Calculated properties

- (H3O)2SnCl6·8H2O (P21/c): r²SCAN+rVV10 energy spacing of the two uppermost valence bands 0.00 eV
- monoclinic HLaOS (P2₁/m, No. 11): r²SCAN energy spacing of the two uppermost valence bands 0.11 eV